Computed values

GGA-PBEsol predicts that AgCdCl3 (C2/m) (remark: doubtful) has a direction-averaged hole mass m_h (harmonic mean) of 1.935 m₀.